First-principles data

crystal  symmetry  method  result
MgMn2(BO3)2  R3  r2SCAN+U  electron DOS effective mass 0.31 m0; N_c at 300 K 4.4e+18 per cm³; separation between the lowest conduction band and the next one of the same spin 1.52 eV; energy separation to the opposite-spin conduction band minimum 0.27 eV; valence-band hole effective mass 5.5 m0; effective hole mass for density of states calculations 7.7 m0
LiPaO3  Pnma  r2SCAN meta-GGA  electron DOS effective mass 18 m0; N_c at 300 K 2e+21 per cm³; energy separation to the next conduction band 0.00 eV; valence-band hole effective mass 1.0 m0; effective hole mass for density of states calculations 1.3 m0; valence-band effective DOS at 300 K 3.7e+19 per cm³
Ag3NpCl7  Cm  r2SCAN+rVV10  electron DOS effective mass 5.4 m0; N_c at 300 K 3.2e+20 per cm³; separation between the lowest conduction band and the next one of the same spin 0.00 eV; energy separation to the opposite-spin conduction band minimum 0.63 eV; valence-band hole effective mass 8.7 m0; effective hole mass for density of states calculations 7.2 m0
Sb2(SO4)3  R-3  r2SCAN meta-GGA  electron DOS effective mass 6.7 m0; N_c at 300 K 4.4e+20 per cm³; energy separation to the next conduction band 0.00 eV; valence-band hole effective mass 5.8 m0; effective hole mass for density of states calculations 7.5 m0; valence-band effective DOS at 300 K 5.2e+20 per cm³
InOF  P41212  r2SCAN meta-GGA  electron DOS effective mass 0.30 m0; N_c at 300 K 4.2e+18 per cm³; energy separation to the next conduction band 4.57 eV; valence-band hole effective mass 3.4 m0; effective hole mass for density of states calculations 3.1 m0; valence-band effective DOS at 300 K 1.4e+20 per cm³
AgRhF4  P21/c  r2SCAN meta-GGA  electron DOS effective mass 4.4 m0; N_c at 300 K 2.3e+20 per cm³; energy separation to the next conduction band 0.69 eV; valence-band hole effective mass 2.4 m0; effective hole mass for density of states calculations 2.8 m0; valence-band effective DOS at 300 K 1.2e+20 per cm³
Cs2PdH2  I4/mmm  r2SCAN+rVV10  electron DOS effective mass 1.0 m0; N_c at 300 K 2.6e+19 per cm³; energy separation to the next conduction band 1.26 eV; valence-band hole effective mass 2.0 m0; effective hole mass for density of states calculations 11 m0; valence-band effective DOS at 300 K 9.1e+20 per cm³
Cs4La3NpS8  R-3m  r2SCAN+rVV10  electron DOS effective mass 0.46 m0; N_c at 300 K 7.9e+18 per cm³; separation between the lowest conduction band and the next one of the same spin 0.03 eV; energy separation to the opposite-spin conduction band minimum 0.11 eV; valence-band hole effective mass 4.0 m0; effective hole mass for density of states calculations 4.2 m0
PdPaBr6  C2/m  r2SCAN+rVV10  electron DOS effective mass 8.6 m0; N_c at 300 K 6.3e+20 per cm³; separation between the lowest conduction band and the next one of the same spin 0.10 eV; valence-band hole effective mass 3.7 m0; effective hole mass for density of states calculations 7.4 m0; valence-band effective DOS at 300 K 5.1e+20 per cm³
CdZnSeS  P3m1  r2SCAN meta-GGA  electron DOS effective mass 0.15 m0; N_c at 300 K 1.4e+18 per cm³; energy separation to the next conduction band 1.27 eV; valence-band hole effective mass 1.0 m0; effective hole mass for density of states calculations 1.7 m0; valence-band effective DOS at 300 K 5.4e+19 per cm³
CsPuCl6  C2/m  r2SCAN+rVV10  electron DOS effective mass 27 m0; N_c at 300 K 3.6e+21 per cm³; separation between the lowest conduction band and the next one of the same spin 0.16 eV; valence-band hole effective mass 9.9 m0; effective hole mass for density of states calculations 11 m0; valence-band effective DOS at 300 K 8.6e+20 per cm³
C6H4O2N2  P-1  r2SCAN+rVV10  electron DOS effective mass 3.2 m0; N_c at 300 K 1.4e+20 per cm³; energy separation to the next conduction band 0.18 eV; valence-band hole effective mass 12 m0; effective hole mass for density of states calculations 12 m0; valence-band effective DOS at 300 K 1.1e+21 per cm³
Sr2CrSbO6  I4/m  r2SCAN+U  electron DOS effective mass 0.77 m0; N_c at 300 K 1.7e+19 per cm³; separation between the lowest conduction band and the next one of the same spin 0.19 eV; valence-band hole effective mass 4.2 m0; effective hole mass for density of states calculations 4.1 m0; valence-band effective DOS at 300 K 2.1e+20 per cm³
C15H12ClF2N3O3  P-1  r2SCAN+rVV10  electron DOS effective mass 8.3 m0; N_c at 300 K 6e+20 per cm³; energy separation to the next conduction band 0.07 eV; valence-band hole effective mass 18 m0; effective hole mass for density of states calculations 12 m0; valence-band effective DOS at 300 K 1.1e+21 per cm³
Sr7O(BO3)4  C2/c  r2SCAN meta-GGA  electron DOS effective mass 1.8 m0; N_c at 300 K 6.2e+19 per cm³; energy separation to the next conduction band 0.51 eV; valence-band hole effective mass 36 m0; effective hole mass for density of states calculations 16 m0; valence-band effective DOS at 300 K 1.7e+21 per cm³
Na2HgF6  Pnnm  r2SCAN meta-GGA  electron DOS effective mass 27 m0; N_c at 300 K 3.6e+21 per cm³; separation between the lowest conduction band and the next one of the same spin 0.00 eV; energy separation to the opposite-spin conduction band minimum 4.21 eV; valence-band hole effective mass 41 m0; effective hole mass for density of states calculations 22 m0
CoAl2Br8  C2/m  r2SCAN+U+rVV10  electron DOS effective mass 21 m0; N_c at 300 K 2.4e+21 per cm³; separation between the lowest conduction band and the next one of the same spin 0.30 eV; valence-band hole effective mass 5.9 m0; effective hole mass for density of states calculations 8.3 m0; valence-band effective DOS at 300 K 6e+20 per cm³
Dy6CrSi2S14  P1  r2SCAN meta-GGA  electron DOS effective mass 3.4 m0; N_c at 300 K 1.6e+20 per cm³; separation between the lowest conduction band and the next one of the same spin 0.01 eV; valence-band hole effective mass 14 m0; effective hole mass for density of states calculations 9.3 m0; valence-band effective DOS at 300 K 7.1e+20 per cm³
RbAg2PO4  I-42m  r2SCAN meta-GGA  electron DOS effective mass 0.41 m0; N_c at 300 K 6.6e+18 per cm³; energy separation to the next conduction band 3.90 eV; valence-band hole effective mass 1.4 m0; effective hole mass for density of states calculations 1.3 m0; valence-band effective DOS at 300 K 3.9e+19 per cm³
PmSeCl  P21/m  r2SCAN+rVV10  electron DOS effective mass 2.7 m0; N_c at 300 K 1.1e+20 per cm³; energy separation to the next conduction band 0.30 eV; valence-band hole effective mass 0.51 m0; effective hole mass for density of states calculations 1.4 m0; valence-band effective DOS at 300 K 4.1e+19 per cm³
Cs3TlZn2Br8  P-3m1  r2SCAN+rVV10  electron DOS effective mass 0.77 m0; N_c at 300 K 1.7e+19 per cm³; energy separation to the next conduction band 0.67 eV; valence-band hole effective mass 2.9 m0; effective hole mass for density of states calculations 4.6 m0; valence-band effective DOS at 300 K 2.4e+20 per cm³
ZnInBrCl2  P21/m  r2SCAN+rVV10  electron DOS effective mass 1.6 m0; N_c at 300 K 5e+19 per cm³; energy separation to the next conduction band 0.15 eV; valence-band hole effective mass 1.5 m0; effective hole mass for density of states calculations 2.8 m0; valence-band effective DOS at 300 K 1.2e+20 per cm³
C18H16O5  P-1  r2SCAN+rVV10  electron DOS effective mass 13 m0; N_c at 300 K 1.1e+21 per cm³; energy separation to the next conduction band 0.05 eV; valence-band hole effective mass 8.1 m0; effective hole mass for density of states calculations 11 m0; valence-band effective DOS at 300 K 9.1e+20 per cm³
SiO2  C2/c  r2SCAN meta-GGA  electron DOS effective mass 0.54 m0; N_c at 300 K 1e+19 per cm³; energy separation to the next conduction band 2.25 eV; valence-band hole effective mass 4.1 m0; effective hole mass for density of states calculations 5.9 m0; valence-band effective DOS at 300 K 3.6e+20 per cm³